Calculated properties

- ordered Cs$_{0.5}$Na$_{0.5}$MgSb$_{0.25}$As$_{0.75}$ (I4mm, tetragonal): PBEsol bulk elastic modulus 20 GPa
- KNiH$_{9}$C$_{2}$O$_{10}$ (P-1, triclinic): r²SCAN+U bulk elastic modulus 39 GPa
- ZrNiZn4 (Pmma): r2SCAN bulk elastic modulus 123 GPa
- Co1 Ir1 Sb2 Zr2 (Pm, monoclinic): r2SCAN bulk elastic modulus 152 GPa
- Al1 Mn3 Ru4 (Pmmm, orthorhombic): r2SCAN bulk elastic modulus 211 GPa
- pyrochlore Lu$_{2}$Mn$_{2}$O$_{7}$: r2SCAN bulk elastic modulus 221 GPa
- Co1 Ir1 Si2 Sr2 (P-4m2, tetragonal): PBEsol bulk elastic modulus 40 GPa
- Ni15In4Sn (P4/mmm): MACE-MPA-0 (machine-learned potential) bulk elastic modulus 155 GPa
- Al1 Ge1 Ni1 (F-43m, cubic): r2SCAN bulk elastic modulus 137 GPa
- Ga4Al3As7 (C2), C2 order with 62% unlike pairs: GFN1-xTB (tight binding) bulk elastic modulus 61 GPa
- HgIn2GeN4 (I-42m): r²SCAN+rVV10 bulk elastic modulus 152 GPa
- Cu1 Ni2 Zr1 (Pmmn, orthorhombic): r2SCAN bulk elastic modulus 171 GPa
- Co2 Ir1 W1 (Cmcm, orthorhombic): r2SCAN bulk elastic modulus 283 GPa
- Tl2YAuS3 (C2/c): r²SCAN+rVV10 bulk elastic modulus 47 GPa
- Sr2Ti6O11N2 (Cm): r2SCAN bulk elastic modulus 141 GPa
- Ru1 Ta2 Zr2 (I4/mmm, tetragonal): r2SCAN bulk elastic modulus 162 GPa
- Fe7 Mn1 (Im-3m, cubic): SevenNet-0 (machine-learned potential) bulk elastic modulus 108 GPa
- C2 Nb4 P1 S1 (P-6m2, hexagonal): r2SCAN bulk elastic modulus 215 GPa
- Cd1 K2 Pb1 Rb2 Sn1 Zn1 (Cm, monoclinic), 1/1 SL: PET-MAD-S 1.6 (machine-learned potential) bulk elastic modulus 13 GPa
- Be1 S3 Zn2 (Imm2, orthorhombic): PBEsol bulk elastic modulus 84 GPa
- Cu1 Ni3 Ru4 (P2/m, monoclinic): MACE-MPA-0 (machine-learned potential) bulk elastic modulus 229 GPa
- Bi1 Cu3 Se4 (I-42m, tetragonal): r2SCAN bulk elastic modulus 64 GPa
- Rb8Ge4Sb4O3S13I4 (P1): r²SCAN+rVV10 bulk elastic modulus 16 GPa
- Cr1 Cu1 Sn1 Te4 (Imma, orthorhombic): r2SCAN bulk elastic modulus 55 GPa
- Bi2 Ca1 In1 O6 (R3, rhombohedral): r2SCAN bulk elastic modulus 115 GPa
- Mn1 O8 P2 Sn1 (P2$_{1}$/m, monoclinic): r²SCAN+U bulk elastic modulus 44 GPa
- Bi5 Se8 (F-43m, cubic): PBEsol bulk elastic modulus 29 GPa
- Zr4Co4NiPd (Pmmm), 1 + 1 superlattice: EAM (force field) bulk elastic modulus 152 GPa
- Ba3 Fe2 Ga1 O9 (P-3m1, trigonal): r²SCAN+U bulk elastic modulus 143 GPa
- In4 La3 Ni2 (C2/m, monoclinic): r2SCAN bulk elastic modulus 65 GPa
- Al1 La1 Mg1 Pd2 (I-4m2, tetragonal): r2SCAN bulk elastic modulus 88 GPa
- Al2 Mg1 S3 Se1 (Cm, monoclinic): r2SCAN bulk elastic modulus 47 GPa